DFT results

rubidium chromium chloride RbCrCl3 (space group C2/c, No. 15)
functional: PBE+U
volume of the conventional unit cell: 1170 Å³
number of atoms in the cell: 40

Pm3Zn2 intermetallic (space group P4/mmm, No. 123)
functional: r2SCAN
unit cell volume: 263.0 Å³
number of formula units Z: 2
volume per atom: 26.30 Å³

europium nickel antimonide Eu3Ni3Sb4 (space group I-43d, No. 220)
functional: PBE+U
cell volume V: 938.4 Å³
number of formula units Z: 4
volume per atom: 23.46 Å³

erbium magnesium telluride Er2MgTe4 (space group Fd-3m, No. 227)
functional: PBE
unit-cell volume (56 atoms): 1958 Å³

Ge (space group P43212)
functional: PBE
conventional cell volume (12 atoms): 258.6 Å³

Si4B28O29S14 (space group P1)
functional: r²SCAN+rVV10
unit cell volume (Z = 1): 930.8 Å³

SrSnO3 (space group R-3c)
functional: r²SCAN+D3(BJ)-ATM
volume of the unit cell (hexagonal axes): 395.5 Å³
number of formula units Z: 6

Ba2GeP2 (space group P21/c, No. 14)
functional: PBEsol
volume of the unit cell: 576.9 Å³
number of atoms in the cell: 20

B2O3 (space group I-43d, No. 220)
functional: r2SCAN
volume of the unit cell (Z = 24): 883.2 Å³

V2MnOs intermetallic (space group P4/mmm, No. 123)
functional: r2SCAN
unit-cell volume (4 atoms): 50.50 Å³

PbHgTe2 (space group R-3m)
functional: PBE
volume of the conventional unit cell (hexagonal axes, 12 atoms): 384.1 Å³
volume per atom: 32.01 Å³

rubidium sodium oxide RbNaO6 (space group C2/m, No. 12)
functional: r2SCAN
volume of the conventional unit cell: 240.2 Å³
number of formula units Z: 2
volume per atom: 15.01 Å³

A15 Cr3Si
functional: LDA
cell volume V (8 atoms): 86.36 Å³

Nb2O2F3 (space group C2/c)
functional: r2SCAN
unit cell volume: 361.5 Å³
number of formula units Z: 4

scandium oxide Sc3O (space group P63/mcm, No. 193)
functional: HSE12s+SOC
unit cell volume (8 atoms): 146.5 Å³
volume per atom: 18.31 Å³

VO2 (space group Pa-3)
functional: MACE-MPA-0 (machine-learned potential)
volume of the conventional unit cell (Z = 4): 115.2 Å³
volume per atom: 9.603 Å³

Mn5FeCo6 intermetallic (space group Cmmm, No. 65)
functional: PBEsol
cell volume V (24 atoms): 266.3 Å³

Fe4Pt3Pd2 (space group C2/m)
functional: EAM (force field)
unit-cell volume: 236.2 Å³
number of formula units Z: 2

CaLaLiSSe2 (space group Cmcm)
functional: r2SCAN
volume of the conventional unit cell (Z = 4): 595.4 Å³

Fe5F18 (space group P-31m)
functional: r²SCAN+U
unit-cell volume (Z = 1): 371.9 Å³

BaPu(BO3)2 (space group R-3, No. 148)
functional: r²SCAN+U
cell volume V (hexagonal axes, Z = 3): 430.5 Å³
volume per atom: 14.35 Å³

lanthanum iridium silicide LaIrSi (space group P4/nmm, No. 129)
functional: r2SCAN
cell volume: 132.5 Å³
number of atoms in the cell: 6

MnZn3 intermetallic (space group Pm-3m, No. 221)
functional: PBE
remark: not the ground state
unit cell volume (4 atoms): 55.61 Å³

Ta8As3Se (space group P4mm, No. 99)
functional: r²SCAN+rVV10
volume of the unit cell: 214.1 Å³
number of atoms in the cell: 12